At the r2SCAN+U level, V7Sb3O24 in P1, no. 1 shows a density-of-states mass of conduction electrons of 5.3 m₀, an effective density of states in the conduction band at room temperature of 3.1e+20 cm⁻³, an energy separation to the next conduction band of the same spin of 0.12 eV, an absolute energy difference between the majority- and minority-spin conduction band edges of 0.14 eV, a hole effective mass m_p* of 36 m₀ and a density-of-states mass m_d* for holes of 11 m₀.
According to r²SCAN, CuNbO3 in P-1, no. 2 has a density-of-states mass of conduction electrons of 3.1 m₀, an effective density of states in the conduction band at room temperature of 1.4e+20 cm⁻³, an energy separation to the next conduction band of 0.49 eV, a hole effective mass m_p* of 2.1 m₀, a density-of-states mass m_d* for holes of 5.0 m₀ and an effective density of states for holes at room temperature of 2.8e+20 cm⁻³.
At the r2SCAN+U level, MnSn3(PO4)4 in Pm, no. 6 shows a density-of-states mass of conduction electrons of 1.1 m₀, an effective density of states in the conduction band at room temperature of 2.7e+19 cm⁻³, an energy separation to the next conduction band of the same spin of 0.81 eV, a hole effective mass m_p* of 1.9 m₀, a density-of-states mass m_d* for holes of 3.4 m₀ and an effective density of states for holes at room temperature of 1.6e+20 cm⁻³.
At the r2SCAN+U level, Fe4O5F3 in P1, no. 1 shows a density-of-states mass of conduction electrons of 1.3 m₀, an effective density of states in the conduction band at room temperature of 3.6e+19 cm⁻³, an energy separation to the next conduction band of the same spin of 1.37 eV, an absolute energy difference between the majority- and minority-spin conduction band edges of 0.17 eV, a hole effective mass m_p* of 5.2 m₀ and a density-of-states mass m_d* for holes of 7.0 m₀.
At the r²SCAN level, Cs3CaF7 in Cm, no. 8 shows a density-of-states mass of conduction electrons of 19 m₀, an effective density of states in the conduction band at room temperature of 2.1e+21 cm⁻³, an energy separation to the next conduction band of the same spin of 0.00 eV, a hole effective mass m_p* of 31 m₀, a density-of-states mass m_d* for holes of 25 m₀ and an effective density of states for holes at room temperature of 3.1e+21 cm⁻³.
At the r²SCAN level, Ba5Al3F19 in I4/m, no. 87 shows a density-of-states mass of conduction electrons of 0.64 m₀, an effective density of states in the conduction band at room temperature of 1.3e+19 cm⁻³, an energy separation to the next conduction band of 0.31 eV, a hole effective mass m_p* of 44 m₀, a density-of-states mass m_d* for holes of 29 m₀ and an effective density of states for holes at room temperature of 4e+21 cm⁻³.
At the r²SCAN level, CsNaPbO3 in Cmcm, no. 63 shows a density-of-states mass of conduction electrons of 0.41 m₀, an effective density of states in the conduction band at room temperature of 6.7e+18 cm⁻³, an energy separation to the next conduction band of 1.87 eV, a hole effective mass m_p* of 2.1 m₀, a density-of-states mass m_d* for holes of 9.2 m₀ and an effective density of states for holes at room temperature of 7e+20 cm⁻³.
According to r2SCAN+rVV10, Cs3Rb2TlCl6 in C2/m, no. 12 has a density-of-states mass of conduction electrons of 1.5 m₀, an effective density of states in the conduction band at room temperature of 4.7e+19 cm⁻³, an energy separation to the next conduction band of 0.55 eV, a hole effective mass m_p* of 3.7 m₀, a density-of-states mass m_d* for holes of 4.7 m₀ and an effective density of states for holes at room temperature of 2.5e+20 cm⁻³.
According to r²SCAN, PdPO4·H2O in C2/c, no. 15 has a density-of-states mass of conduction electrons of 7.1 m₀, an effective density of states in the conduction band at room temperature of 4.7e+20 cm⁻³, an energy separation to the next conduction band of the same spin of 0.00 eV, a hole effective mass m_p* of 4.2 m₀, a density-of-states mass m_d* for holes of 6.5 m₀ and an effective density of states for holes at room temperature of 4.2e+20 cm⁻³.
At the r2SCAN+rVV10 level, CsGdZnTeSe2 in Cmcm, no. 63 shows a density-of-states mass of conduction electrons of 20 m₀, an effective density of states in the conduction band at room temperature of 2.3e+21 cm⁻³, an energy separation to the next conduction band of the same spin of 0.00 eV, a hole effective mass m_p* of 0.53 m₀, a density-of-states mass m_d* for holes of 0.90 m₀ and an effective density of states for holes at room temperature of 2.1e+19 cm⁻³.
According to r2SCAN+rVV10, Ag3TaSe4 in P-43m, no. 215 has a density-of-states mass of conduction electrons of 1.8 m₀, an effective density of states in the conduction band at room temperature of 6.3e+19 cm⁻³, an energy separation to the next conduction band of 0.30 eV, a hole effective mass m_p* of 0.74 m₀, a density-of-states mass m_d* for holes of 1.9 m₀ and an effective density of states for holes at room temperature of 6.7e+19 cm⁻³.
At the r2SCAN+rVV10 level, CaCeBr6 in C2/m, no. 12 shows a density-of-states mass of conduction electrons of 41 m₀, an effective density of states in the conduction band at room temperature of 6.7e+21 cm⁻³, an energy separation to the next conduction band of 0.09 eV, a hole effective mass m_p* of 2.9 m₀, a m_h* (∥ layers) of 2.3 m₀ and a density-of-states mass m_d* for holes of 4.4 m₀.
According to r²SCAN, copper(II) hexafluorotitanate in P-1, no. 2 has a density-of-states mass of conduction electrons of 15 m₀, an effective density of states in the conduction band at room temperature of 1.5e+21 cm⁻³, an energy separation to the next conduction band of the same spin of 1.47 eV, a hole effective mass m_p* of 15 m₀, a density-of-states mass m_d* for holes of 10 m₀ and an effective density of states for holes at room temperature of 8.3e+20 cm⁻³.
At the r2SCAN+rVV10 level, Sr5P3F in P63/mcm, no. 193 shows a density-of-states mass of conduction electrons of 1.8 m₀, an effective density of states in the conduction band at room temperature of 6.1e+19 cm⁻³, an energy separation to the next conduction band of 0.00 eV, a hole effective mass m_p* of 0.25 m₀, a density-of-states mass m_d* for holes of 0.27 m₀ and an effective density of states for holes at room temperature of 3.6e+18 cm⁻³.
At the r²SCAN level, Cs3SbF6 in R3 shows a density-of-states mass of conduction electrons of 6.0 m₀, an effective density of states in the conduction band at room temperature of 3.7e+20 cm⁻³, an energy separation to the next conduction band of 0.39 eV, a hole effective mass m_p* of 14 m₀, a density-of-states mass m_d* for holes of 11 m₀ and an effective density of states for holes at room temperature of 9e+20 cm⁻³.
At the r²SCAN level, AgHfO(AsO4) in C2/c, no. 15 shows a density-of-states mass of conduction electrons of 0.46 m₀, an effective density of states in the conduction band at room temperature of 7.8e+18 cm⁻³, an energy separation to the next conduction band of 1.47 eV, a hole effective mass m_p* of 8.9 m₀, a density-of-states mass m_d* for holes of 8.4 m₀ and an effective density of states for holes at room temperature of 6.1e+20 cm⁻³.
According to r2SCAN+rVV10, LiPd2S3 in R-3m, no. 166 has a density-of-states mass of conduction electrons of 0.70 m₀, an effective density of states in the conduction band at room temperature of 1.5e+19 cm⁻³, an energy separation to the next conduction band of 0.26 eV, a hole effective mass m_p* of 0.97 m₀, a density-of-states mass m_d* for holes of 2.9 m₀ and an effective density of states for holes at room temperature of 1.2e+20 cm⁻³.
At the r2SCAN+U level, CrWF6 in R-3 shows a density-of-states mass of conduction electrons of 7.0 m₀, an effective density of states in the conduction band at room temperature of 4.6e+20 cm⁻³, an energy separation to the next conduction band of the same spin of 0.00 eV, an absolute energy difference between the majority- and minority-spin conduction band edges of 0.90 eV, a hole effective mass m_p* of 7.5 m₀ and a density-of-states mass m_d* for holes of 6.3 m₀.
According to r2SCAN+rVV10, Fr5PaO5 in C2/m, no. 12 has a density-of-states mass of conduction electrons of 0.47 m₀, an effective density of states in the conduction band at room temperature of 8.1e+18 cm⁻³, an energy separation to the next conduction band of 1.91 eV, a hole effective mass m_p* of 2.1 m₀, a density-of-states mass m_d* for holes of 3.1 m₀ and an effective density of states for holes at room temperature of 1.4e+20 cm⁻³.
At the r2SCAN+U+rVV10 level, K2InVCl6 in P-1, no. 2 shows a density-of-states mass of conduction electrons of 7.4 m₀, an effective density of states in the conduction band at room temperature of 5e+20 cm⁻³, an energy separation to the next conduction band of the same spin of 1.18 eV, a hole effective mass m_p* of 0.94 m₀, a density-of-states mass m_d* for holes of 1.3 m₀ and an effective density of states for holes at room temperature of 3.7e+19 cm⁻³.
According to r2SCAN+rVV10, C12H11NO7 in P-1 has a density-of-states mass of conduction electrons of 12 m₀, an effective density of states in the conduction band at room temperature of 1e+21 cm⁻³, an energy separation to the next conduction band of 0.10 eV, a hole effective mass m_p* of 6.7 m₀, a density-of-states mass m_d* for holes of 11 m₀ and an effective density of states for holes at room temperature of 8.8e+20 cm⁻³.
According to r²SCAN, BaAuF4 in I4/mcm, no. 140 has a density-of-states mass of conduction electrons of 17 m₀, an effective density of states in the conduction band at room temperature of 1.8e+21 cm⁻³, an energy separation to the next conduction band of the same spin of 0.00 eV, a hole effective mass m_p* of 23 m₀, a density-of-states mass m_d* for holes of 18 m₀ and an effective density of states for holes at room temperature of 1.9e+21 cm⁻³.
At the r²SCAN level, Na3Tl3PdO8 in R-3m, no. 166 shows a density-of-states mass of conduction electrons of 0.42 m₀, an effective density of states in the conduction band at room temperature of 6.9e+18 cm⁻³, an energy separation to the next conduction band of 1.29 eV, a hole effective mass m_p* of 2.1 m₀, a density-of-states mass m_d* for holes of 5.8 m₀ and an effective density of states for holes at room temperature of 3.5e+20 cm⁻³.
At the r²SCAN level, Ba2ZrO4 in Pbam, no. 55 shows a density-of-states mass of conduction electrons of 0.75 m₀, an effective density of states in the conduction band at room temperature of 1.6e+19 cm⁻³, an energy separation to the next conduction band of 0.37 eV, a hole effective mass m_p* of 2.2 m₀, a density-of-states mass m_d* for holes of 3.3 m₀ and an effective density of states for holes at room temperature of 1.5e+20 cm⁻³.
According to r2SCAN+rVV10, Cs6ZnCl8 in R-3, no. 148 has a density-of-states mass of conduction electrons of 0.55 m₀, an effective density of states in the conduction band at room temperature of 1e+19 cm⁻³, an energy separation to the next conduction band of 1.02 eV, a hole effective mass m_p* of 10 m₀, a density-of-states mass m_d* for holes of 16 m₀ and an effective density of states for holes at room temperature of 1.5e+21 cm⁻³.
Experiment gives Pb0.25Sn0.75Te (alloy, NaCl type, Fm-3m) a hole mass of 0.316 m_e (6.5e+20 carriers per cm³, 77 K, susceptibility mass, p-type, Drude fit, infrared reflectivity). At the r2SCAN+rVV10 level, PbSn3Te4 in Cmmm, no. 65 shows a density-of-states mass of conduction electrons of 0.36 m₀, an effective density of states in the conduction band at room temperature of 5.3e+18 cm⁻³, an energy separation to the next conduction band of 0.00 eV, a hole effective mass m_p* of 0.036 m₀, a density-of-states mass m_d* for holes of 0.042 m₀ and an effective density of states for holes at room temperature of 2.1e+17 cm⁻³.
At the r²SCAN level, La5O4F7 in C2, no. 5 shows a density-of-states mass of conduction electrons of 5.6 m₀, an effective density of states in the conduction band at room temperature of 3.3e+20 cm⁻³, an energy separation to the next conduction band of 0.05 eV, a hole effective mass m_p* of 4.0 m₀, a density-of-states mass m_d* for holes of 4.9 m₀ and an effective density of states for holes at room temperature of 2.7e+20 cm⁻³.
According to r²SCAN, In2WO6 in P212121 has a density-of-states mass of conduction electrons of 2.4 m₀, an effective density of states in the conduction band at room temperature of 9.1e+19 cm⁻³, an energy separation to the next conduction band of 0.00 eV, a hole effective mass m_p* of 7.6 m₀, a density-of-states mass m_d* for holes of 11 m₀ and an effective density of states for holes at room temperature of 8.7e+20 cm⁻³.
According to r2SCAN+rVV10, C12H10I3N2Sb in P-1, no. 2 has a density-of-states mass of conduction electrons of 6.6 m₀, an effective density of states in the conduction band at room temperature of 4.2e+20 cm⁻³, an energy separation to the next conduction band of 0.01 eV, a hole effective mass m_p* of 5.9 m₀, a density-of-states mass m_d* for holes of 5.7 m₀ and an effective density of states for holes at room temperature of 3.4e+20 cm⁻³.
According to r2SCAN+U, Na2V3F8 in C2/m, no. 12 has a density-of-states mass of conduction electrons of 0.60 m₀, an effective density of states in the conduction band at room temperature of 1.2e+19 cm⁻³, an energy separation to the next conduction band of the same spin of 0.92 eV, a density-of-states mass m_d* for holes of 28 m₀, an effective density of states for holes at room temperature of 3.7e+21 cm⁻³ and a ΔE to next VB (same spin) of 0.04 eV.
At the r2SCAN+U level, Cs2TlWF6 in Fm-3m shows a density-of-states mass of conduction electrons of 1.4 m₀, an effective density of states in the conduction band at room temperature of 4.1e+19 cm⁻³, an energy separation to the next conduction band of the same spin of 0.65 eV, an absolute energy difference between the majority- and minority-spin conduction band edges of 0.20 eV, a hole effective mass m_p* of 28 m₀ and a density-of-states mass m_d* for holes of 24 m₀.
At the r2SCAN+rVV10 level, Al4SnTe7 in Pmn21 shows a density-of-states mass of conduction electrons of 2.8 m₀, an effective density of states in the conduction band at room temperature of 1.2e+20 cm⁻³, an energy separation to the next conduction band of 0.00 eV, a hole effective mass m_p* of 1.5 m₀, a density-of-states mass m_d* for holes of 2.8 m₀ and an effective density of states for holes at room temperature of 1.1e+20 cm⁻³.